Q: What does r2SCAN meta-GGA give for KCu(SO₄)₂ (P1̄, No. 2)?
A: The dNN(S–O) is 1.45 Å, the dNN(Cu–O) is 1.84 Å and the dNN(K–O) is 2.77 Å.

Q: What does HSE06 hybrid DFT give for Cs₃KNa₂Y₂(O₂)F₁₀ (Immm, No. 71)?
A: The computed smallest valence-to-conduction band separation at the same k-point is 5.39 eV.

Task: estimate the r2SCAN meta-GGA result for YbAgGe (ytterbium silver germanide) (P6̄2m, No. 189).
Answer: net magnetic moment μ 0.14 μ_B/atom

Task: estimate the r2SCAN meta-GGA result for CaLaPdSi3 (Fmmm).
Answer: elastic shear modulus 54.5 GPa, Young's modulus 135 GPa, ν 0.24, crystallographic density Dx 4.77 g/cm3, bulk modulus under hydrostatic loading 84.3 GPa and A^U 0.43

Task: estimate the r2SCAN meta-GGA result for ThFeAsN (P4/nmm, No. 129).
Answer: elastic shear modulus 49.7 GPa, Young's modulus 126 GPa, ν 0.27, crystallographic density Dx 8.63 g/cm3, bulk modulus under hydrostatic loading 85.2 GPa and A^U 0.93

Q: What does r2SCAN+rVV10 give for MnCrS₄ (manganese chromium sulfide) (C2/m, No. 12)?
A: The Mn-site Vzz is 0.21 ×10²¹ V/m², the η of the EFG at Mn is 0.39, the absolute value of the nuclear quadrupole coupling constant of manganese is 1.65 MHz, the frequency of the uppermost Mn NQR line is 0.482 MHz, the Cr-site Vzz is -0.23 ×10²¹ V/m² and the η of the EFG at Cr is 0.97.

Q: What does r2SCAN+rVV10 give for Tl2OsBr4F2 (C2/m)?
A: The CBM effective mass is 11.00 m0.

Q: What does DFT (PBEsol) give for Au8CdCu5Zn2 (P-1) (middle pair) (remark: doubtful)?
A: The defect–defect interaction energy (negative if attractive) is -0.155 eV.

Q: What does r2SCAN+rVV10 give for Ca₃BiP (calcium bismuth phosphide) (Pnma, No. 62)?
A: The me*[100] is 0.29 m0, the electron mass parallel to the c-axis is 0.37 m0 and the electron effective mass me* along the b direction is 0.64 m0.

Q: What does r2SCAN+rVV10 give for a TiSi₂(010) [Cmcm]/BaSrTi₂O₆(110) [perovskite (100)] stack (remark: this method failed a lab check: work of separation)?
A: The work of separation is 2.05 J/m2.

Task: estimate the r2SCAN+rVV10 result for NiCoP₂S₆ (C2, No. 5).
Answer: energy above the convex hull 26 meV/atom, cohesive energy Ec 3.94 eV atom⁻¹ and crystallographic density Dx 3.30 g/cm3

Measurements on unstrained AgAlTe2 (I-42d) find a band gap of 2.27 eV.
Q: What does DFT (PBEsol) give for AgAlTe2 (I-42d) (-3% biaxial strain in the (100) plane)?
A: The computed E_gap is 1.15 eV.

Q: What does r2SCAN+rVV10 give for a NiSb(101̄0)/HfN(100) stack?
A: The work of separation is 1.60 J/m2, the shortest interatomic distance across the interface is 2.86 Å and the Φ(NiSb) − Φ(HfN) is 2.55 eV.

Q: What does DFT (PBEsol) give for CaPdCuGe₂ (calcium palladium copper germanide) (I4̄m2, No. 119) (remark: without LO-TO splitting)?
A: The highest optical phonon frequency at Γ is 235 cm-1.

Q: What does r2SCAN meta-GGA give for intermetallic Hf₃Fe₂Pd (P4/mmm, No. 123)?
A: The imaginary part of the interband dielectric function at 0.5 eV is 34, the imaginary part of the interband dielectric function at 0.75 eV is 23, the imaginary part of the interband dielectric function at 1 eV is 24, the imaginary part of the interband dielectric function at 1.25 eV is 23, the imaginary part of the interband dielectric function at 1.5 eV is 23 and the imaginary part of the interband dielectric function at 2 eV is 16.

Task: estimate the r2SCAN meta-GGA result for the 155Gd Mössbauer spectrum of GdTaC2 (R-3m).
Answer: δ(Gd) relative to the SmPd₃ source 0.34 mm/s, Gd Mössbauer quadrupole coupling constant e²qQ -2.93 mm/s, Gd-site Vzz -6.66 ×10²¹ V/m² and η of the EFG at Gd 0.00